{"formula": "rock-salt sodium iodide", "xc": "DFT-PBEsol", "cell volume [Å³]": 262.7, "number of atoms in the cell": 8, "volume per atom [Å³]": 32.84}
{"formula": "Mg2Y3Al", "sg": "P-3m1", "xc": "DFT-PBEsol", "unit-cell volume (6 atoms) [Å³]": 150.1, "volume per atom [Å³]": 25.02}
{"formula": "PdAs2 (palladium diarsenide)", "sg": "C2/c", "xc": "DFT-r2SCAN", "volume of the conventional unit cell [Å³]": 239.1, "number of formula units Z": 4}
{"formula": "B6N5As", "sg": "Cm", "xc": "GFN1-xTB (tight binding)", "conventional cell volume [Å³]": 171.7, "number of formula units Z": 2}
{"formula": "RuPdIrSi6", "sg": "P3m1", "xc": "RPBE", "cell volume (Z = 1) [Å³]": 143.0}
{"formula": "high cristobalite (silicon dioxide)", "xc": "rigid-ion Morse (force field)", "conventional cell volume (24 atoms) [Å³]": 408.2, "volume per atom [Å³]": 17.01}
{"formula": "Al3BN4", "sg": "P63mc", "xc": "DFT-PBEsol", "volume of the unit cell (16 atoms) [Å³]": 147.8, "volume per atom [Å³]": 9.234}
{"formula": "CsAg2CeCl6", "sg": "R-3", "xc": "r²SCAN+U", "unit cell volume (hexagonal axes, 30 atoms) [Å³]": 1042}
{"formula": "γ-tin(IV) nitride", "xc": "MACE-MPA-0 (machine-learned potential)", "unit-cell volume (56 atoms) [Å³]": 743.1, "volume per atom [Å³]": 13.27}
{"formula": "SnSi11", "sg": "P-4m2", "xc": "DFT-r2SCAN", "cell volume V (Z = 1) [Å³]": 254.0}
{"formula": "PuBr4 (plutonium tetrabromide)", "sg": "C2/m", "xc": "r²SCAN+rVV10", "cell volume (20 atoms) [Å³]": 659.8}
{"formula": "Ba2Mg3GaGe4", "sg": "P-4m2", "xc": "DFT-r2SCAN", "volume of the unit cell (10 atoms) [Å³]": 242.1}
{"formula": "monoclinic germanium arsenide", "xc": "SevenNet-l3i5+D3(BJ) (machine-learned potential)", "unit cell volume (Z = 12) [Å³]": 546.7}
{"formula": "Fe2Pt3Ni", "sg": "P4/mmm", "xc": "EAM (force field)", "unit cell volume [Å³]": 76.52, "number of atoms in the cell": 6, "volume per atom [Å³]": 12.75}
{"formula": "Ac2ScAlO6", "sg": "C2/m", "xc": "DFT-r2SCAN", "cell volume (20 atoms) [Å³]": 251.8}
{"formula": "Li3Pu2TiS6", "sg": "C2/m", "xc": "DFT-r2SCAN", "unit cell volume (Z = 2) [Å³]": 479.0}
{"formula": "scheelite-type europium(II) tungstate", "xc": "RPBE", "volume of the conventional unit cell [Å³]": 372.7, "number of atoms in the cell": 24}
{"formula": "GeZr2TiO8", "sg": "C222", "xc": "DFT-PBEsol", "cell volume (Z = 2) [Å³]": 301.9}
{"formula": "Bi2Zn3O6", "sg": "I-43m", "xc": "DFT-r2SCAN", "unit cell volume (44 atoms) [Å³]": 778.8, "volume per atom [Å³]": 17.70}
{"formula": "NbMoC2", "sg": "P63/mmc", "xc": "DFT-PBEsol", "unit cell volume [Å³]": 86.67, "number of formula units Z": 2}
{"formula": "Ge4S2SeTe", "sg": "Pmm2", "xc": "rev-vdW-DF2", "unit cell volume [Å³]": 183.9, "number of formula units Z": 1, "volume per atom [Å³]": 22.99}
{"formula": "PdSi2", "sg": "C2/m", "xc": "PET-OMat-S (machine-learned potential)", "unit cell volume [Å³]": 190.8, "number of atoms in the cell": 12, "volume per atom [Å³]": 15.90}
{"formula": "Ag3Cu4F12", "sg": "I4mm", "xc": "DFT-r2SCAN", "unit-cell volume (38 atoms) [Å³]": 474.2}
{"formula": "Ta3Nb2Au", "sg": "Cmmm", "xc": "DFT-r2SCAN", "volume of the conventional unit cell [Å³]": 212.5, "number of formula units Z": 2, "volume per atom [Å³]": 17.71}